Calculated properties

compound & space group & method & remark & result \\
\hline
Cu2ZnSiS4 (CZSiS) & Pnma & r2SCAN & - & total magnetic moment 0.00 μB per formula unit \\
Ni5Pd & P2/m & r2SCAN & another spin order may be lower & magnetic moment 4.02 μB/formula unit \\
Ta2KO4F3 & I4/mmm & r²SCAN+rVV10 & - & total magnetic moment 0.00 μB per formula unit \\
PuY3Na4Se8 & R-3m & r²SCAN+rVV10 & - & total magnetic moment 0.00 μB/formula unit \\
Mn2PtNi9 & P4/mmm & PBE & another spin order may be lower & net magnetic moment 12.68 μB/formula unit \\
PdRuMn6 & Pm-3 & r²SCAN+rVV10 & not the ground state; doubtful & total magnetic moment per formula unit 22.31 Bohr magnetons \\
Fe12CrSi3 & Pm-3m & PBE & another spin order may be lower & net magnetic moment 19.73 μB per formula unit \\
ReSeTe & P3m1 & PBE+D3(BJ) & - & total spin moment 0.10 μB/formula unit \\
BaIBr & Pnma & r²SCAN+rVV10 & - & magnetic moment per formula unit 0.00 μB \\
AgTe3 & Im-3m & r²SCAN+rVV10 & - & magnetic moment 0.00 μB per formula unit \\
GaNiF5 & C2 & r²SCAN+U & - & net magnetic moment 0.00 μB/formula unit \\
In2Ba2BrF3 & Cmcm & r2SCAN & - & net moment 0.00 μB/formula unit \\